| formula | space group | case | theory | remark | result |
|---|---|---|---|---|---|
| Bi2MgTe4 | No. 166 | - | r2SCAN+rVV10 | - | vibrational Helmholtz energy A_vib at 50 K 16 meV per atom; vibrational Helmholtz energy A_vib at 100 K 8 meV per atom; vibrational Helmholtz energy A_vib at 200 K -24 meV per atom; vibrational Helmholtz energy A_vib at 298 K -67 meV per atom; vibrational Helmholtz energy A_vib at 600 K -244 meV per atom; vibrational Helmholtz energy A_vib at 1000 K -540 meV per atom |
| 4H-carborundum | - | pair made of a boron-for-silicon substitution and a chlorine-for-carbon substitution (BSi–ClC) | HSE | - | defect magnetic moment μ in the q = +2 state 0 Bohr magnetons; defect magnetic moment μ in the q = +1 state 1 Bohr magnetons; defect magnetic moment μ in the q = 0 state 0 Bohr magnetons; defect magnetic moment μ in the q = -1 state 1 Bohr magnetons |
| AgBaGe | No. 194 | spin-orbit: if heavy | linear response in r2SCAN | - | dimensionless e-ph coupling constant 0.512 |
| BaIrAl9 | P63/mmc | - | r²SCAN | metallic, and in good metals electrons carry most of the heat | bulk/shear modulus ratio 2.02; speed of sound (longitudinal) 5.39 km s⁻¹; transverse wave speed cT 2.94 km s⁻¹; mean sound speed 3.28 km s⁻¹; TD 366 K; glass limit of κ_lat 0.88 W/m·K |
| AlC4Hf2Nb | No. 47 | - | PET-OMAD-S (machine-learned potential) | - | formation enthalpy -0.51 eV/atom |
| AgAu2Ga2MgY3 | No. 38 | - | r²SCAN | - | electric field gradient (EFG) Vzz at gallium nuclei -3.30 ×10²¹ V/m²; Ga quadrupolar asymmetry parameter ηQ 0.42; unsigned quadrupole coupling constant (QCC) of Ga 13.6 MHz; highest Ga NQR frequency 7.02 MHz |
| KPu2Se6Tl3 | No. 12 | - | r2SCAN+rVV10 | - | Pu-projected spin moment magnitude from a calculation with spin-orbit coupling 4.09 Bohr magnetons |
| lisitsynite (BKO6Si2) | - | - | r²SCAN | - | energy above the convex hull 0.0 meV per atom; cohesive energy per atom 6.19 eV/atom; D_calc 2.74 g/cm³ |